DFT results

crystal & symmetry & theory & optical dielectric constant (real part, 633 nm) & absorptive part ε$_2$ of the complex permittivity for 633 nm light \\
\hline
Zr$_3$Ni$_8$Pt & R3m & r2SCAN meta-GGA & -9.6 & 27 \\
Rh$_3$Ir$_2$ & P2$_1$/m & r2SCAN meta-GGA & -33 & 38 \\
MgZr2Zn & P4mm & r2SCAN meta-GGA & -1.8 & 23 \\
DyNiIn & P-62m & r2SCAN meta-GGA & 2.3 & 19 \\
U2N3 & Ia-3 & r2SCAN meta-GGA & 8.4 & 1.9 \\
Nb$_6$MoRh & Pm-3 & r2SCAN meta-GGA & -9.9 & 37 \\
Mg$_2$Pt$_5$Sn & Pbam & r2SCAN meta-GGA & -14 & 36 \\
Sc$_6$SbAs$_3$S$_2$ & C2/m & r2SCAN meta-GGA & 6.8 & 8.0 \\